YAlGe2 (space group I4/mmm) by r²SCAN -> real part of the dielectric constant at a wavelength of 633 nm 14, imaginary part of the dielectric constant at a wavelength of 633 nm 23
Ni3In2Sn intermetallic (space group P6/mmm) by r²SCAN -> real part of the dielectric constant at a wavelength of 633 nm -6.6, imaginary part of the dielectric constant at a wavelength of 633 nm 13
Pd5CuAl6 intermetallic (space group Cmmm) by r²SCAN -> real part of the dielectric constant at a wavelength of 633 nm -5.8, imaginary part of the dielectric constant at a wavelength of 633 nm 2.9
MoRh2Pt intermetallic (space group Amm2) by r²SCAN -> real part of the dielectric constant at a wavelength of 633 nm 6.7, imaginary part of the dielectric constant at a wavelength of 633 nm 49
Ag4GaSn (space group Imma) by r²SCAN -> real part of the dielectric constant at a wavelength of 633 nm -10, imaginary part of the dielectric constant at a wavelength of 633 nm 20
La2CuIn8 intermetallic (space group P4/mmm) by r²SCAN -> real part of the dielectric constant at a wavelength of 633 nm -18, imaginary part of the dielectric constant at a wavelength of 633 nm 24
yttrium platinum phosphide (Y2Pt4P3) (space group I-4m2) by r²SCAN -> real part of the dielectric constant at a wavelength of 633 nm 3.8, imaginary part of the dielectric constant at a wavelength of 633 nm 15
Sr2Ag2In intermetallic (space group C2/c) by r²SCAN -> real part of the dielectric constant at a wavelength of 633 nm -9.9, imaginary part of the dielectric constant at a wavelength of 633 nm 12
Y3Ag2Zn4 intermetallic (space group C2/m) by r²SCAN -> real part of the dielectric constant at a wavelength of 633 nm -10, imaginary part of the dielectric constant at a wavelength of 633 nm 9.4
calcium platinum germanide (Ca3Pt8Ge) (space group R3m) by r²SCAN -> real part of the dielectric constant at a wavelength of 633 nm -0.08, imaginary part of the dielectric constant at a wavelength of 633 nm 25
zirconium osmium silicide (Zr2OsSi2) (space group P4/mbm) by r²SCAN -> real part of the dielectric constant at a wavelength of 633 nm 12, imaginary part of the dielectric constant at a wavelength of 633 nm 23
Y6Bi2As3Te (space group C2/m) by r²SCAN+rVV10 -> real part of the dielectric constant at a wavelength of 633 nm 9.2, imaginary part of the dielectric constant at a wavelength of 633 nm 9.3
YWB3 (space group P21/m) by r²SCAN -> real part of the dielectric constant at a wavelength of 633 nm 2.1, imaginary part of the dielectric constant at a wavelength of 633 nm 17
TiVPt2 (space group P4/mmm) by r²SCAN -> real part of the dielectric constant at a wavelength of 633 nm -5.1, imaginary part of the dielectric constant at a wavelength of 633 nm 35
SrMg9Pd3 (space group C2/m) by r²SCAN -> real part of the dielectric constant at a wavelength of 633 nm -15, imaginary part of the dielectric constant at a wavelength of 633 nm 8.3
Y4Ir2Ga intermetallic (space group R-3m) by r²SCAN -> real part of the dielectric constant at a wavelength of 633 nm 0.33, imaginary part of the dielectric constant at a wavelength of 633 nm 11
Mg4Rh3Pd (space group I4/mmm) by r²SCAN -> real part of the dielectric constant at a wavelength of 633 nm -7.6, imaginary part of the dielectric constant at a wavelength of 633 nm 16
La2Pd3AgAl4 intermetallic (space group P-4m2) by r²SCAN -> real part of the dielectric constant at a wavelength of 633 nm -9.2, imaginary part of the dielectric constant at a wavelength of 633 nm 12
CaPdCuGa (space group R3m) by r²SCAN -> real part of the dielectric constant at a wavelength of 633 nm -7.9, imaginary part of the dielectric constant at a wavelength of 633 nm 3.5
MgAu2Al (space group P4/mmm) by r²SCAN -> real part of the dielectric constant at a wavelength of 633 nm -28, imaginary part of the dielectric constant at a wavelength of 633 nm 24
lanthanum nickel germanide (LaNi2Ge2) (space group I4/mmm) by r²SCAN -> real part of the dielectric constant at a wavelength of 633 nm 2.8, imaginary part of the dielectric constant at a wavelength of 633 nm 13
CaCu5-type LaCu5 by r²SCAN -> real part of the dielectric constant at a wavelength of 633 nm -5.7, imaginary part of the dielectric constant at a wavelength of 633 nm 8.3
W2Rh9Cu intermetallic (space group P4/mmm) by r²SCAN -> real part of the dielectric constant at a wavelength of 633 nm -2.1, imaginary part of the dielectric constant at a wavelength of 633 nm 52
yttrium scandium zirconium nitride (YSc3Zr2N6) (space group C2/m) by r²SCAN -> real part of the dielectric constant at a wavelength of 633 nm -0.38, imaginary part of the dielectric constant at a wavelength of 633 nm 0.68